Calculated properties

Calculations on orthorhombic MnV5Co8Ga2 (Amm2) with GGA-PBEsol (remark: doubtful: it relaxed to a cell whose proportions differ from the given one's by over 8%) yield a volume of the unit cell of 368.3 Å³, a number of atoms in the cell of 32 and a volume per atom of 11.51 Å³. With r²SCAN, we obtain for NbPS (Immm) a unit cell volume of 196.2 Å³ and a number of formula units Z of 4.